Simulation summary

Q: What does r2SCAN meta-GGA give for a neutral Ti monovacancy (VTi) in rhombohedral Ti₃NiS₆ (R3̄) (site 3b at 0 0 0.5, Ti-rich)?
A: The formation energy of the unrelaxed defect is 5.06 eV.